When sodium silicide (NaSi) in C2/c, no. 15 is calculated with r2SCAN, the hole Fröhlich coupling constant is 1.55, the stabilisation energy of the hole polaron is 35 meV and the average energy of the polar longitudinal-optic modes is 22 meV.
We ran r2SCAN+rVV10 and r2SCAN on thallium bromide (TlBr) in Cmcm, no. 63 and found that its hole Fröhlich coupling constant is 2.75, its stabilisation energy of the hole polaron is 42 meV, its m* (hole polaron) is 0.79 m_0 and its average energy of the polar longitudinal-optic modes is 15 meV.